Simulation summary

compound  symmetry  system  method  tensile surface stress averaged over directions [N/m]
lead ytterbium sulfide (PbYb2S4)  Pnma, #62  (001) slab, Pb termination above S, S and 2 Yb  r²SCAN+rVV10  0.8
silver selenate  Fddd, #70  (001) slab, 2 O termination above Ag2Se  r2SCAN meta-GGA  0.2
Pt2CuIn  P4/mmm  (001) surface, ending in half a plane of CuIn over 2 Pt  r2SCAN meta-GGA  1.4
intermetallic LuZn2  Imma, #74  (001) slab, 2 Zn termination above Lu  r2SCAN meta-GGA  0.5
europium niobium oxide (EuNbO3)  Imma, #74  (110) slab, half a plane of Nb termination above O  r2SCAN meta-GGA  1.1
GdAl  Cmcm  (100) surface, ending in Gd over 2 Al  r2SCAN meta-GGA  1.8
ordered W0.25Mo0.75  Immm, #71  (011) slab, half a plane of Mo termination above Mo and W  r2SCAN meta-GGA  3.6
Ta2GaC MAX phase  P63/mmc, #194  (10-11) slab, half a plane of C termination above Ga  r2SCAN meta-GGA  1.7
NiAs-type TiAs  P63/mmc  (10-10) surface, ending in As over 2 Ti  r2SCAN meta-GGA  0.9
yttrium scandium sulfide (YScS3)  Pnma, #62  (121) slab, S termination above 2 S, S and S  r2SCAN meta-GGA  0.9
yttrium dodecaboride  Fm-3m, #225  (110) slab, half a plane of YB2 termination above 5 B  r2SCAN meta-GGA  3.2
titanium diphosphide  Pnma, #62  (210) slab, half a plane of P termination above P  r2SCAN meta-GGA  1.1